Compound & Symmetry & Case & Theory & Remark & Result \\
\hline
Zr2CoNiSi2 & C2/m & +1.5% uniaxial strain along [100] & DFT-r2SCAN & - & length of lattice vector a 9.773 Å; length of lattice vector b 3.579 Å; unit-cell edge length c 5.087 Å; density ρ 6.649 g/cc; mean nearest-neighbor separation 2.467 Å; minimum first-shell distance around Co 2.318 Å \\
Cr8Fe3CuS16 & #160 & - & DFT-r2SCAN & - & net spin moment 0.39 μ_B/atom \\
ordered K1.5Na0.5HfSe3 & #12 & - & r2SCAN+rVV10 & - & electron density-of-states effective mass 1.3 m_e; effective conduction band density of states (300 K) 3.7e+19 cm⁻³; gap to the next-higher conduction band 0.10 eV; effective mass of a hole (m*h) 0.81 m_e; valence band DOS mass 1.3 m_e; valence-band effective DOS at room temperature 3.7e+19 cm⁻³ \\
MgCu2SiS4 & #31 & Si on the Mg site & r2SCAN with HSE06 band edges & further charges may be stable & emission FWHM at room temperature for electron capture in charge state +1 0.43 eV \\
Ir3Te4S2 & #12 & - & DFT-r2SCAN & - & unscreened intraband plasma energy 1.58 eV; minimum Drude plasma frequency over polarization directions 0.85 eV; energy of the lowest plasmon mode 0.48 eV; interband absorption onset energy 0.61 eV; spectral width of the transmission window above the plasmon 0.13 eV; solar absorptivity of the opaque material 54 % \\
PuCeK2O4 & #10 & - & r2SCAN+U & - & mean atomic volume 17.7 Å^3/atom \\
Cs2GeS3 & #12 & - & r2SCAN+rVV10 shifted to the HSE06 gap & - & long-wavelength refractive index 1.96; high-frequency relative permittivity 3.82; index of refraction n for 589 nm light 2.02; Δn(λ → ∞) 0.114; double refraction for 589 nm light 0.135; Abbe number Vd 21 \\
Bi2OS2 & Cmc21 & (150) surface, ending in half a plane of O2S2 over Bi, from the bulk band edges & DFT-HSE06 & - & surface ionization potential 5.52 eV \\
C3H5I5NNb & Pna21 & - & DFT (LDA) & - & hole eff. mass (directional harmonic avg.) 3.151 m_e \\
PtMnO3 & #148 & - & vdW-DF2 & - & net spin moment 0.00 μ_B/atom \\
CuAgCl6 & #148 & - & DFT (LDA) & - & lowest optical phonon frequency at Γ (imaginary shown as negative) 61.33 cm^-1 \\
hexagonal HfB2(11-20) grown on tetragonal WO3(001) & - & - & r2SCAN+rVV10 & - & shortest distance across the interface 1.42 Å; interface dipole Δ -1.53 eV \\
CaBiO5P & #2 & - & DFT-r2SCAN & - & 11 component of the elastic stiffness tensor in Voigt notation 94.6 GPa; 12 component of the elastic stiffness tensor in Voigt notation 34.4 GPa; 13 component of the elastic stiffness tensor in Voigt notation 25.9 GPa; 22 component of the elastic stiffness tensor in Voigt notation 114 GPa; 23 component of the elastic stiffness tensor in Voigt notation 31.0 GPa; 33 component of the elastic stiffness tensor in Voigt notation 140 GPa \\
NiRuZnGe & Pmmm & - & DFT-r2SCAN & - & Ni 3d partial density of states at the Fermi level per eV per Ni atom 0.44; Ru 4d partial density of states at the Fermi level per eV per Ru atom 0.61; Zn 3d partial density of states at the Fermi level per eV per Zn atom 0.011; Ge 4s partial density of states at the Fermi level per eV per Ge atom 0.063; Ge 4p partial density of states at the Fermi level per eV per Ge atom 0.27 \\
HoTe3 & P21 & (001) surface & r2SCAN+D4 & - & work function Φ 6.21 eV \\
Sc14TiS18 & C2/m & - & DFT-r2SCAN & - & net spin moment 0.00 μ_B/atom \\
Cu2NiSbS4 & I-42m & - & DFT-r2SCAN & - & Curie–Weiss temperature -86 K \\
Ga2LaSi2 & #164 & at the lattice parameters of LaAl2Si2 & DFT-HSE06 & - & calculated Eg 0.00 eV \\
InSn4Te5 & Immm & - & r2SCAN+rVV10 & - & interband ε2 at 3 eV 16; interband ε2 at 5 eV 2.7 \\
FeCsO2 & #15 & - & r2SCAN+U & - & mean atomic volume 21.2 Å^3/atom \\
MoSTe & #12 & at the lattice parameters of HfSTe & r2SCAN+rVV10 & - & lowest optical phonon frequency at Γ (imaginary shown as negative) -197.1 cm^-1 \\
ordered In0.25Al0.75Sb & #215 & - & r2SCAN + SOC & - & split-off energy Δso 0.68 eV; valence-band spin-splitting energy 0.00 meV; spin splitting ΔCB 0.00 meV \\
UMnBa3S6 & #167 & 300 K & r2SCAN+rVV10 & - & lattice thermal conductivity along the a axis 1.8 W/(m·K); lattice thermal conductivity along the b axis 1.8 W/(m·K); lattice thermal conductivity along the c axis 2.5 W/(m·K) \\
Ce2SiI2 & #164 & - & r2SCAN+rVV10 & - & absolute value of the spin moment μS at the Ce site (SOC included) 0.91 μB \\
NiTaB & #63 & (170) surface plane, spin-restricted & DFT-r2SCAN & - & work function Φ 4.68 eV \\
Pt8Pd2Ta & #12 & - & DFT-r2SCAN & - & electric field gradient (EFG) Vzz at tantalum nuclei -4.67 ×10²¹ V/m²; EFG asymmetry parameter η at the Ta site 0.22; absolute value of the nuclear quadrupole coupling constant of tantalum 358 MHz; highest Ta NQR frequency 76.4 MHz; electric field gradient (EFG) Vzz at palladium nuclei 1.16 ×10²¹ V/m² \\
Re2BiO6 & #15 & - & DFT-r2SCAN & - & electric field gradient (EFG) Vzz at bismuth nuclei -44.7 ×10²¹ V/m²; EFG asymmetry parameter η at the Bi site 0.32; absolute value of the nuclear quadrupole coupling constant of bismuth 456 MHz; highest Bi NQR frequency 75.4 MHz; electric field gradient (EFG) Vzz at rhenium nuclei 5.09 ×10²¹ V/m²; EFG asymmetry parameter η at the Re site 0.69 \\
ordered In0.4Al0.6P0.2As0.8 & #119 & 6 GPa & DFT-PBEsol & without LO-TO splitting & highest phonon wavenumber at q = 0 (without LO–TO splitting) 434 cm^-1 \\
LaSrSi4 & #119 & - & DFT-r2SCAN & - & incompressibility 70 GPa \\
Cd2SiAs4 & #62 & N-on-As substitution, 8d (0.04, -0.01, 0.67), at the defect's most favourable chemical potentials & r2SCAN with HSE06 band edges & - & ΔEf(q = 0) with the Fermi energy at the VBM 2.88 eV \\
LaScRhSi2 & I-4m2 & - & DFT-r2SCAN & - & D(EF) 0.52 per eV per atom \\
AgTi2 & #139 & copper dissolved at low concentration & DFT-r2SCAN & it replaces Ag; with a chemical potential of -0.13 eV for the replaced atom & E_sol relative to the pure solute element -0.11 eV \\